First-principles data

| crystal | symmetry | theory | volume of the unit cell (12 atoms) [Å³] |
|---|---|---|---|
| cotunnite-type PbBr2 | Pnma | r2SCAN+rVV10 | 363.5 |